Computed values

Formula	Symmetry	Functional	Result
Ir2PdGe	Immm, no. 71	DFT-r2SCAN	unit-cell volume (8 atoms) 116.9 Å³
NaBa2Fe2N3	C2/c, no. 15	DFT-r2SCAN	unit cell volume (Z = 4) 580.5 Å³
indium gallium zinc oxide	R3m, no. 160	HSEsol	unit cell volume (hexagonal axes, 21 atoms) 238.6 Å³; volume per atom 11.36 Å³
HgZn4Se2S2Te	Pm	DFT-PBEsol	unit cell volume 464.0 Å³; number of formula units Z 2; volume per atom 23.20 Å³
KMgTlF4	I4mm, no. 107	mBEEF	conventional cell volume (14 atoms) 223.7 Å³
AuAg2Ga	P-6m2, no. 187	AM05	unit cell volume 66.99 Å³; number of formula units Z 1
nickel orthosilicate spinel	-	r²SCAN+D4	unit cell volume (Z = 8) 516.9 Å³
In	I4/mmm	DFT-r2SCAN	volume of the unit cell (2 atoms) 52.55 Å³
HfTi5Te18	P1, no. 1	r²SCAN+D3(BJ)	volume of the unit cell (Z = 1) 657.8 Å³
PtSn15Te16	Im-3m	r²SCAN+rVV10	cell volume V 1968 Å³; number of formula units Z 2
K4AuCl3	Pm-3m, no. 221	DFT (LDA)	unit cell volume 233.9 Å³; number of atoms in the cell 8
rock-salt MgS	Fm-3m	MS2	unit-cell volume (8 atoms) 139.6 Å³
ordered In0.25Ga0.5Al0.25P	Pmm2, no. 25	vdW-DF3-opt2	unit cell volume (8 atoms) 174.1 Å³
TiRh2Ga	Fm-3m, no. 225	SevenNet-0 (machine-learned potential)	cell volume V 231.7 Å³; number of formula units Z 4; volume per atom 14.48 Å³
MgCuAgGeO4	I-4, no. 82	DFT-r2SCAN	conventional cell volume (Z = 2) 202.9 Å³
In3GaSe3S	P3m1, no. 156	r²SCAN+D3(BJ)	cell volume V 220.4 Å³; number of formula units Z 1
Er3Rh4Ge13	Pm-3n, no. 223	DFT-r2SCAN	volume of the unit cell 711.2 Å³; number of formula units Z 2
palladium phosphide sulfide	Pbcn, no. 60	r²SCAN+rVV10	cell volume V 433.9 Å³; number of atoms in the cell 24
Zr6Co5Rh	Cmmm, no. 65	DFT-r2SCAN	volume of the conventional unit cell 402.2 Å³; number of atoms in the cell 24; volume per atom 16.76 Å³
Mn5Mo	C2/m, no. 12	DFT-PBEsol	conventional cell volume 137.4 Å³; number of formula units Z 2
SnSi2Ge4C	Pm, no. 6	SOGGA11	volume of the unit cell (Z = 1) 159.9 Å³
Mo4AlC2As	P-6m2, no. 187	BEEF-vdW	volume of the unit cell (8 atoms) 108.2 Å³
Pd6Cu2Zn	Fmmm, no. 69	DFT-r2SCAN	conventional cell volume (36 atoms) 502.2 Å³
YSc2AlN4	Pmmm, no. 47	r²SCAN+SOC	unit cell volume 91.98 Å³; number of formula units Z 1
CoNi3B2	Fmm2, no. 42	DFT-r2SCAN	conventional cell volume 205.2 Å³; number of formula units Z 4; volume per atom 8.550 Å³
AlSi	Cmmm, no. 65	DFT-r2SCAN	unit cell volume (Z = 32) 1134 Å³
alpha-quartz silica	P3_221, no. 154	DFT-r2SCAN	unit cell volume 113.9 Å³; number of atoms in the cell 9
Pt2BeGa	Fm-3m, no. 225	DFT-PBE	cell volume V 217.8 Å³; number of formula units Z 4; volume per atom 13.61 Å³
YSn	Cmcm, no. 63	DFT-PBEsol	conventional cell volume (Z = 4) 212.7 Å³; volume per atom 26.58 Å³
ScHf44B90	Cmmm, no. 65	DFT-r2SCAN	conventional cell volume 2668 Å³; number of formula units Z 2
La2YC3O9F3	Amm2, no. 38	SevenNet-0 (machine-learned potential)	volume of the unit cell 438.7 Å³; number of atoms in the cell 36; volume per atom 12.19 Å³
SnTe5	Cmcm, no. 63	r²SCAN+rVV10	unit-cell volume 819.8 Å³; number of formula units Z 4